Computed values

Task: estimate the PBEsol result for Si on the C site (SiC) (site 4 of 4) in Ta2TiC3 (P-3m1) (1 in 24).
Answer: electronic density of states near the Fermi level (within about 0.4 eV) 0.301 states/eV per atom

Task: estimate the HISS result for HfSnS2Te2 (P3m1).
Answer: electronic density of states near the Fermi level (within about 0.4 eV) 0.162 states/eV per atom